- ScKTe₂ in I4₁/amd, tetragonal: DFT-r2SCAN volume of the conventional unit cell (Z = 4) 518.2 Å³, volume per atom 32.39 Å³